Computed values

With r²SCAN with HSE06 band edges, we obtain for interstitial Lu in Lu3ScO6 [R-3] a spectral width of the emission at T = 300 K (h⁺ capture, initial q = +2) of 0.67 eV.

Calculations on Dion–Jacobson layered perovskite CsLaNb₂O₇ with r2SCAN yield a hull distance of 10 meV per atom, a crystal binding energy relative to isolated atoms of 6.50 eV/atom and a density of 5.47 g/cc.

With r²SCAN+rVV10, we obtain for a film of hexagonal Ti₃Al(0001) on tetragonal TlInSe₂(110) a shortest interatomic distance across the interface of 2.45 angstrom and a dipole-induced potential shift at the interface of 0.17 eV.

With DD-RSH-CAM, we obtain for the In_Zn defect in wurtzite ZnTe a (-1/+1) charge transition level above the VBM of 2.05 eV and a (-1/+1) charge transition level below the CBM of 0.79 eV.

With r2SCAN, we obtain for the (210) facet of orthorhombic PuSi [Pnma] a surface energy per unit area of 1.16 J/m2.

Calculations on tetragonal La₂Pt₄Ga₃Si [P4̄m2] with r2SCAN yield a bare Drude plasma energy of 4.06 eV, a lowest unscreened intraband plasma energy over electric-field directions of 2.30 eV, a lowest plasmon excitation energy of 13.18 eV, a localized surface plasmon resonance quality factor −ε1/ε2 at 633 nm of 0.36, a fraction of incident sunlight absorbed by an opaque specimen of 39 % and a daylight transmittance of a 10 nm film of 36 %.

With HSE06 + spin-orbit coupling, we obtain for the In₀.₉₃₇₅Ga₀.₀₆₂₅P–In₀.₄₃₇₅Al₀.₅₆₂₅As₀.₉₃₇₅P₀.₀₆₂₅ heterointerface, coherently strained to (001)-oriented InP a conduction band offset of In₀.₄₃₇₅Al₀.₅₆₂₅As₀.₉₃₇₅P₀.₀₆₂₅ with respect to In₀.₉₃₇₅Ga₀.₀₆₂₅P of 0.336 eV, a valence band offset of In₀.₉₃₇₅Ga₀.₀₆₂₅P with respect to In₀.₄₃₇₅Al₀.₅₆₂₅As₀.₉₃₇₅P₀.₀₆₂₅ of -0.126 eV, a theoretical bandgap of In₀.₉₃₇₅Ga₀.₀₆₂₅P of 1.365 eV and a theoretical bandgap of In₀.₄₃₇₅Al₀.₅₆₂₅As₀.₉₃₇₅P₀.₀₆₂₅ of 1.575 eV.

Calculations on Ca2Sn3O8 [C2/m] with r2SCAN yield a specific heat at constant volume at 298 K of 0.443 kJ/(kg K).